Computed values

With DFT (PBEsol), we obtain for Co3YB2 (P6/mmm, No. 191) a unit-cell volume (6 atoms) of 63.17 Å³. With r2SCAN+rVV10, we obtain for CoTi2Sb (P2_1/m, No. 11) a unit cell volume of 134.3 Å³ and a number of atoms in the cell of 8. With DFT (LDA), we obtain for AlGaNP (P3m1, No. 156) a cell volume V (4 atoms) of 60.83 Å³ and a volume per atom of 15.21 Å³. Calculations on Li3OI (Cmcm, No. 63) with r2SCAN+D4 yield a conventional cell volume of 325.4 Å³ and a number of formula units Z of 4. With r2SCAN+rVV10, we obtain for ordered BeTe0.6Se0.4 (I-4m2, No. 119) a volume of the conventional unit cell (20 atoms) of 403.6 Å³. With rev-vdW-DF2, we obtain for Hf2LaNaO6 (R3, No. 146) a volume of the conventional unit cell (hexagonal axes) of 397.9 Å³ and a number of formula units Z of 3. With DFT (r2SCAN), we obtain for Ru3Ni5 (Cmmm) a unit cell volume (Z = 2) of 187.1 Å³ and a volume per atom of 11.69 Å³. With DFT (r2SCAN), we obtain for AlAg4 (R-3m, No. 166) a cell volume V (hexagonal axes, Z = 3) of 253.7 Å³. Calculations on strontium plumbate (SrPbO3) (Pnma, No. 62) with DFT (PBE) yield a cell volume (20 atoms) of 306.8 Å³. Calculations on SnNiLi2 (F-43m, No. 216) with r2SCAN+rVV10 yield a unit cell volume (16 atoms) of 227.4 Å³. With MACE-MPA-0 (machine-learned potential), we obtain for GaIn2YP4 (Pmm2, No. 25) a unit-cell volume of 166.5 Å³ and a number of formula units Z of 1. Calculations on NiPdGa (Pnma) with r2SCAN+rVV10 yield a unit cell volume (Z = 4) of 155.5 Å³ and a volume per atom of 12.96 Å³. Calculations on bertrandite Be4Si2O9H2 with rVV10 yield a volume of the unit cell of 617.4 Å³ and a number of atoms in the cell of 68. With PBE+D3(BJ), we obtain for Zr3LiSe6 (P-3m1, No. 164) a cell volume V of 221.5 Å³, a number of atoms in the cell of 10 and a volume per atom of 22.15 Å³. With DFT (PBEsol), we obtain for Al3In3As3N2Sb (Cm, No. 8) a conventional cell volume (24 atoms) of 505.6 Å³. Calculations on potassium hexatitanate (K2Ti6O13) (C2/m, No. 12) with DFT (r2SCAN) yield a cell volume V of 1156 Å³, a number of atoms in the cell of 84 and a volume per atom of 13.76 Å³. With DFT (r2SCAN), we obtain for Rh7AlBa8F40 (P-1, No. 2) a unit cell volume (Z = 1) of 791.8 Å³ and a volume per atom of 14.14 Å³. With DFT (r2SCAN), we obtain for TaRu5 (P-62m) a unit cell volume of 85.17 Å³ and a number of atoms in the cell of 6. Calculations on La2GeI2 (R-3m, No. 166) with rev-vdW-DF2 yield a unit cell volume (hexagonal axes) of 556.3 Å³ and a number of atoms in the cell of 15. With DFT (r2SCAN), we obtain for TiRb2TeO6 (R3, No. 146) a unit cell volume (hexagonal axes) of 477.3 Å³ and a number of atoms in the cell of 30. Calculations on Ti2NbSi6 (C222, No. 21) with PET-OMAD-S (machine-learned potential) yield a cell volume V of 252.1 Å³ and a number of formula units Z of 2. Calculations on AuLiSb (P4/nmm, No. 129) with PET-OMAD-S (machine-learned potential) yield a volume of the unit cell of 131.1 Å³ and a number of atoms in the cell of 6. With SevenNet-0+D3(BJ) (machine-learned potential), we obtain for Ti4N4SO (Cm) a cell volume (20 atoms) of 317.3 Å³ and a volume per atom of 15.87 Å³. Calculations on Ag2Mo (Cmcm, No. 63) with N12 yield a cell volume V of 199.0 Å³, a number of atoms in the cell of 12 and a volume per atom of 16.58 Å³. Calculations on C13H15NO3 (P-1, No. 2) with r2SCAN+rVV10 yield a unit cell volume of 547.8 Å³, a number of atoms in the cell of 64 and a volume per atom of 8.560 Å³. Calculations on GaInTe3 (C2, No. 5) with DFT (PBEsol) yield a unit cell volume (20 atoms) of 661.5 Å³. With DFT (PBEsol), we obtain for In3AuPd12 (P4/mmm, No. 123) a unit-cell volume of 247.9 Å³ and a number of formula units Z of 1. Calculations on AgCaSF (Ibam, No. 72) with r2SCAN+rVV10 yield a cell volume (Z = 8) of 543.4 Å³. With DFT (r2SCAN), we obtain for Au4Mg2Sr3 (C2/m, No. 12) a unit cell volume of 473.9 Å³ and a number of atoms in the cell of 18. With hybrid DFT (HSE06), we obtain for ZnNa2F4 (I4/mmm, No. 139) a unit cell volume (Z = 2) of 189.0 Å³ and a volume per atom of 13.50 Å³. Calculations on Bi2STe2 (P2/m, No. 10) with r2SCAN+D3(BJ) yield a cell volume V (Z = 2) of 321.2 Å³. Calculations on InPbO3 (P-31m) with MACE-MPA-0 (machine-learned potential) yield a unit cell volume (Z = 2) of 192.5 Å³ and a volume per atom of 19.25 Å³.